With r2SCAN, we obtain for Ti6AuIn (Pm-3, cubic) a unit cell volume of 137.4 Å³, a number of formula units Z of 1 and a volume per atom of 17.17 Å³. Calculations on CH3NH3TlGe2Cl6 (P1, triclinic) with r²SCAN+rVV10 yield a unit cell volume of 318.1 Å³, a number of atoms in the cell of 17 and a volume per atom of 18.71 Å³. Calculations on BaPd2PAs (P4/mmm) with MACE-MPA-0 (machine-learned potential) yield a unit cell volume (10 atoms) of 218.6 Å³. Calculations on Sc2TaBC (C2, monoclinic) with PBEsol yield a unit cell volume of 300.2 Å³ and a number of formula units Z of 4. Calculations on NaAgCu2F8 (I-4, tetragonal) with r2SCAN yield a unit cell volume of 296.4 Å³ and a number of formula units Z of 2. Calculations on MgAg3Ga7 (P3m1, trigonal) with r2SCAN yield a unit cell volume (11 atoms) of 199.2 Å³ and a volume per atom of 18.11 Å³. With r²SCAN+D4, we obtain for MoSeS (Pnma, orthorhombic) a unit cell volume of 235.4 Å³, a number of formula units Z of 4 and a volume per atom of 19.62 Å³. With r2SCAN, we obtain for Na2LiPO4 (I-42m, tetragonal) a unit cell volume (16 atoms) of 194.3 Å³ and a volume per atom of 12.14 Å³. With PBE, we obtain for MnFeGe (P-3m1) a unit cell volume of 73.68 Å³ and a number of atoms in the cell of 6. Calculations on LiIrSn2O6 (R3, rhombohedral) with HISS yield a unit cell volume (hexagonal axes) of 331.0 Å³ and a number of formula units Z of 3. With r2SCAN, we obtain for TiIr4Al (F-43m, cubic) a unit cell volume of 379.7 Å³ and a number of atoms in the cell of 24. Calculations on Sr2PbS3 (P-3m1, trigonal) with PBEsol yield a unit cell volume (6 atoms) of 158.5 Å³. Calculations on BaTaNO2 (P4/mmm, tetragonal) with SevenNet-l3i5 (machine-learned potential) yield a unit cell volume of 70.90 Å³ and a number of atoms in the cell of 5. With r²SCAN+U, we obtain for Tl2WF7 (Cc, monoclinic) a unit cell volume of 671.6 Å³ and a number of formula units Z of 4. Calculations on Pb2Sn2S3Se (R-3m, rhombohedral) with PBEsol yield a unit cell volume (hexagonal axes) of 607.8 Å³, a number of atoms in the cell of 24 and a volume per atom of 25.33 Å³. With r2SCAN, we obtain for zircon-type BiVO4 a unit cell volume of 344.8 Å³, a number of atoms in the cell of 24 and a volume per atom of 14.37 Å³. Calculations on Ge (Cmcm, orthorhombic) with PET-OMat-S (machine-learned potential) yield a unit cell volume of 191.7 Å³ and a number of atoms in the cell of 8. With r2SCAN, we obtain for ZrMo2O6 (Pbcn, orthorhombic) a unit cell volume (Z = 4) of 412.9 Å³. Calculations on Yb(SeO3)Cl (Pnma, orthorhombic) with r2SCAN yield a unit cell volume of 430.3 Å³, a number of formula units Z of 4 and a volume per atom of 17.93 Å³. With r2SCAN, we obtain for Na2Au (Fddd, orthorhombic) a unit cell volume of 1181 Å³ and a number of atoms in the cell of 48. With r2SCAN, we obtain for Hg4ZnSe5 (R-3m) a unit cell volume (hexagonal axes) of 682.6 Å³, a number of formula units Z of 3 and a volume per atom of 22.75 Å³. Calculations on Sr2ZrSnO6 (Pmm2, orthorhombic) with rigid-ion Morse (force field) (remark: doubtful) yield a unit cell volume of 139.5 Å³ and a number of atoms in the cell of 10. Calculations on VW3 (Fm-3m, cubic) with PW91 yield a unit cell volume (16 atoms) of 248.8 Å³. With r2SCAN, we obtain for Cs2MnPdF6 (Fm-3m, cubic) a unit cell volume of 662.8 Å³ and a number of atoms in the cell of 40.